{"compound": "VFe3", "space_group": "Pm-3m", "method": "DFT (PBEsol)", "remark": "doubtful", "cell volume V [Å³]": 42.92, "number of atoms in the cell": 4}
{"compound": "β-polonium", "method": "PET-MAD-S 1.6 (machine-learned potential)", "cell volume V (hexagonal axes, 3 atoms) [Å³]": 110.3, "volume per atom [Å³]": 36.78}
{"compound": "LuTa4Re3Os2", "space_group": "R-3m", "method": "DFT (r2SCAN)", "cell volume V (hexagonal axes, Z = 12) [Å³]": 1973}
{"compound": "MgTi3V2Si2O16", "space_group": "C2/m", "method": "DFT (PBEsol)", "cell volume V (48 atoms) [Å³]": 550.6, "volume per atom [Å³]": 11.47}
{"compound": "CoCu4Sn", "space_group": "F-43m", "method": "hybrid DFT (HSE06)", "remark": "not the ground state", "cell volume V (Z = 4) [Å³]": 335.4}
{"compound": "β-gold monoselenide", "method": "optB86b-vdW", "cell volume V (Z = 4) [Å³]": 185.0, "volume per atom [Å³]": 23.12}
{"compound": "GaB4AsSb4", "space_group": "Cm", "method": "MACE-MPA-0 (machine-learned potential)", "cell volume V (Z = 2) [Å³]": 385.2}
{"compound": "LaCoO2S", "space_group": "Pmm2", "method": "DFT (PBE)", "cell volume V [Å³]": 75.85, "number of atoms in the cell": 5}
{"compound": "ScRhPdCd", "space_group": "F-43m", "method": "hybrid DFT (HSE06)", "cell volume V [Å³]": 267.2, "number of atoms in the cell": 16}
{"compound": "In2AlAs3", "space_group": "I-4m2", "method": "SevenNet-l3i5 (machine-learned potential)", "cell volume V [Å³]": 331.0, "number of formula units Z": 2}
{"compound": "Mo2BrF5", "space_group": "I41md", "method": "r²SCAN+U", "cell volume V (Z = 4) [Å³]": 729.3, "volume per atom [Å³]": 22.79}
{"compound": "Ta2WMo", "space_group": "Fm-3m", "method": "PET-OMat-S (machine-learned potential)", "cell volume V [Å³]": 271.4, "number of atoms in the cell": 16}
{"compound": "RbMgBO3", "space_group": "P63/mmc", "method": "r²SCAN+rVV10", "cell volume V (12 atoms) [Å³]": 137.8}
{"compound": "TiPd2Sn", "space_group": "I4/mmm", "method": "PET-MAD-S 1.6 (machine-learned potential)", "cell volume V [Å³]": 132.2, "number of formula units Z": 2, "volume per atom [Å³]": 16.53}
{"compound": "Cd2Sn2ZnSe5", "space_group": "R3m", "method": "Hartree-Fock", "remark": "doubtful: it relaxed to a cell whose proportions differ from the given one's by over 8%", "cell volume V (hexagonal axes) [Å³]": 1068, "number of formula units Z": 3}
{"compound": "Nd2PdPtO5", "space_group": "Pna21", "method": "DFT (r2SCAN)", "cell volume V [Å³]": 542.5, "number of formula units Z": 4}